The (10-10) surface of RhNiP in P-62m, No. 189 (15.3 Å thick layer) was studied in HSE06, where its calculated band gap equals 0.0 eV.
Rb2MgI4 in I4/mmm, No. 139 (with the lattice vectors of Cs2MgI4) was studied in ωB97X, where its calculated band gap equals 7.9 eV.
Within HSE06, CuCrTe2 in R-3m, No. 166 (6 GPa) (remark: doubtful: it relaxed to a cell whose proportions differ from the given one's by over 8%) is found to have a calculated band gap of 0.0 eV.
Within HSE06, Fr4ZrSe4 in I-42m, No. 121 is found to have a calculated band gap of 3.2 eV.
CuInGa4Te8 in P-42m, No. 111 was studied in r²SCAN+rVV10, where its calculated band gap equals 0.6 eV.
Within HSE06, ZrPd9Te2 in P4/mmm, No. 123 is found to have a calculated band gap of 0.0 eV.
Within r2SCAN, the (001) surface of TiMoSi in Pnma, No. 62 (12.0 Å thick layer) is found to have a calculated band gap of 0.0 eV.
PdPbS in Pca21 was studied in HSE06, where its calculated band gap equals 0.0 eV.
Within SOGGA, In2Ga3P4Sb in R3m, No. 160 (biaxial ε∥ = -1.6%, (0001) plane) is found to have a calculated band gap of 0.0 eV.
Hf2ZrVMn2Si4 in Cm, No. 8 was studied in HSE06, where its calculated band gap equals 0.0 eV.
Within WC, NaPSe2 in R3m is found to have a calculated band gap of 0.2 eV.
Within ωB97X, Al4PAs3 in I-42m, No. 121 is found to have a calculated band gap of 6.3 eV.
InBPSb in Pmm2, No. 25 was studied in r2SCAN, where its calculated band gap equals 0.0 eV.
1T-VTe2 in P-3m1, No. 164 ((10-11)-layered antiferromagnetic order) was studied in MS-PBEl, where its calculated band gap equals 0.0 eV.
NaAc3Co2O9 in P321, No. 150 was studied in HSE06, where its calculated band gap equals 2.4 eV.
RuCu2O5 in I4mm was studied in PBEsol+DMFT, where its calculated band gap equals 1.0 eV.
Within evGW0@PBEsol, Ga2AlSb3 in C2221, No. 20 is found to have a calculated band gap of 1.2 eV.
In4Se5S3 in Cm (Cm order with 52% unlike pairs) was studied in DD-RSH-CAM, where its calculated band gap equals 1.2 eV.
Mg3Zr in P4/mmm, No. 123 was studied in r2SCAN, where its calculated band gap equals 0.0 eV.
V2PdAgS4 in P-3m1, No. 164 was studied in LDA (VWN), where its calculated band gap equals 0.0 eV.
Within r2SCAN, TaNbAs2 in Imm2, No. 44 ((001) in-plane biaxial strain of +2.4%, no out-of-plane cell relaxation) is found to have a calculated band gap of 0.0 eV.
Li3PbMnO6 in P1, No. 1 was studied in HSE06, where its calculated band gap equals 1.5 eV.
BaMg5Zn2 in Immm was studied in r2SCAN, where its calculated band gap equals 0.0 eV.
Nb6O in C2/m, No. 12 was studied in PBEsol, where its calculated band gap equals 0.0 eV.